DFT results

When the hafnium osmium telluride Hf₆OsTe₂ [P6̄2m] is calculated with r2SCAN meta-GGA, the volume of the unit cell (Z = 1) is 188.8 Å³.
We ran r2SCAN meta-GGA on ZrSnO3 [I4/m] and found that its volume of the unit cell (Z = 8) is 672.4 Å³.
We ran PET-MAD-S 1.6 (machine-learned potential) on vanadium aluminium carbide MAX phase [P6₃/mmc] and found that its volume of the unit cell is 94.72 Å³ and its number of atoms in the cell is 8.
We ran r2SCAN meta-GGA on the titanium cobalt boride Ti₃Co₂₀B₆ [Fm3̄m] and found that its volume of the unit cell (116 atoms) is 1144 Å³ and its volume per atom is 9.860 Å³.
When ordered MgCl₁.₅Br₀.₅ [P3m1] is calculated with PBE+D3(BJ), the volume of the unit cell is 139.4 Å³, the number of atoms in the cell is 6 and the volume per atom is 23.24 Å³.
We ran r2SCAN meta-GGA on magnesium indium selenide [Fd3̄m] and found that its volume of the unit cell (Z = 8) is 1456 Å³.
When PbH₃Cl [Cmc2₁] is calculated with r2SCAN+D3(BJ), the volume of the unit cell (20 atoms) is 360.7 Å³.
When A15 niobium-three-tin is calculated with DFT (PBE), the volume of the unit cell is 149.8 Å³ and the number of formula units Z is 2.
When Cs₃Ta₁₈W₁₂Sn₂Sb₄ [C2/m] is calculated with r2SCAN+rVV10, the volume of the unit cell (78 atoms) is 1661 Å³.
We ran DFT (PBEsol) on cadmium pyrotantalate [Fd3̄m] and found that its volume of the unit cell is 1123 Å³, its number of atoms in the cell is 88 and its volume per atom is 12.76 Å³.
When GaAlPBi [P4̄m2] is calculated with PET-OMAD-S (machine-learned potential), the volume of the unit cell is 203.3 Å³ and the number of formula units Z is 2.
We ran OFR2 on intermetallic FeNi₅ [P6̄m2] and found that its volume of the unit cell is 63.31 Å³, its number of atoms in the cell is 6 and its volume per atom is 10.55 Å³.
When ZrGaSe [P4/nmm] is calculated with DFT (PBEsol), the volume of the unit cell (Z = 2) is 112.4 Å³.
When the lithium indium bromide LiInBr₂ [P4/mmm] is calculated with PET-OMAD-S (machine-learned potential), the volume of the unit cell (Z = 3) is 299.7 Å³.
When the lead strontium titanium oxide PbSrTi₂O₆ [Pmm2] is calculated with DFT (PBE), the volume of the unit cell is 139.0 Å³, the number of formula units Z is 1 and the volume per atom is 13.90 Å³.
We ran r2SCAN meta-GGA on intermetallic YHf₂Zn₉ [R3̄m] and found that its volume of the unit cell (hexagonal axes, 36 atoms) is 585.0 Å³.
We ran MACE-MPA-0 (machine-learned potential) on CeTiS2 [R-3m] and found that its volume of the unit cell (hexagonal axes, Z = 3) is 224.1 Å³.
We ran MACE-MPA-0 (machine-learned potential) on the yttrium scandium aluminum oxide Y₂ScAlO₆ [P6̄m2] and found that its volume of the unit cell is 129.8 Å³ and its number of atoms in the cell is 10.
When lithium tetraiodoindate [R3̄m] is calculated with PBE+D3(BJ), the volume of the unit cell (hexagonal axes) is 1160 Å³ and the number of formula units Z is 6.
We ran r2SCAN+rVV10 on the cesium scandium zirconium telluride CsSc₅Zr₂Te₁₂ [C2/m] and found that its volume of the unit cell is 1404 Å³ and its number of formula units Z is 2.
We ran rVV10 on the niobium molybdenum selenide NbMoSe₄ [C2/m] and found that its volume of the unit cell is 529.2 Å³, its number of formula units Z is 4 and its volume per atom is 22.05 Å³.
We ran r2SCAN meta-GGA on NaCmTiO₄ [P4/nmm] and found that its volume of the unit cell is 179.1 Å³ and its number of atoms in the cell is 14.
We ran r2SCAN meta-GGA on Ga₃AlTa₂Sb₂O₁₆ [P2] and found that its volume of the unit cell is 251.5 Å³ and its number of formula units Z is 1.
We ran r2SCAN meta-GGA on K₂Sb₄O₁₁ [Pmma] and found that its volume of the unit cell is 1088 Å³ and its number of atoms in the cell is 68.